compound & space group & theory & magnetization M [μB/atom] \\
\hline
Ti$_{3}$OCl$_{7}$ & Cm & r²SCAN+U+rVV10 & 0.00 \\
Tl3MnCl7 & P4/mbm & r²SCAN+U+rVV10 & 0.27 \\
LaGaTeO$_{6}$ & P$\bar{3}$1c & DFT-r2SCAN & 0.00 \\
yttrium scandium nickel antimonide (YScNi$_{2}$Sb$_{2}$) & P$\bar{4}$m2 & DFT-r2SCAN & 0.00 \\